Formula  Symmetry  Case  Theory  Remark  Result  expt.
Au(111)/BaMg₂Sb₂(0001) interface  -  -  r²SCAN+rVV10  this method failed a lab check: work of separation  work of separation 1.40 J/m²  -
Zr₂TiVN₄  I4/mmm, #139  -  DFT (PBEsol)  not the ground state  bulk modulus 260 GPa  -
V₃O₅  P1̄, #2  -  HSE06 hybrid DFT  -  theoretical least direct gap 1.88 eV  V3O5 (monoclinic, low-temperature, P2/c): optical gap 0.62 eV (below the 430 K transition, optical data)
NbNiP2  Pnma  -  r2SCAN meta-GGA  -  electron phonon coupling lambda 0.28; three lowest branches share of lambda 12 %; superconducting temperature 0.00 K; superconducting temperature anisotropic 0.00 K; Sommerfeld coefficient with phonon enhancement 3.5 mJ/(K² mol of formula units); states of both spins at Fermi level 0.29 per eV per atom  -
WO₂(110)  Fm3̄m, #225  8.6 Å film  rVV10  -  work function 4.27 eV  WO2 (P21/c): work function 4.95 eV
NbVAs₂  Pnma, #62  -  r2SCAN meta-GGA  -  mean Bader charge (Nb) 1.16 e; mean Bader charge (V) 0.98 e; mean Bader charge (As) -1.07 e  -
BaIn  Pmma, #51  -  r2SCAN meta-GGA  -  formation energy -0.55 eV/atom  -
Li₃NbO₄  P2/c, #13  -  HSE06 hybrid DFT  -  theoretical band gap 5.48 eV  -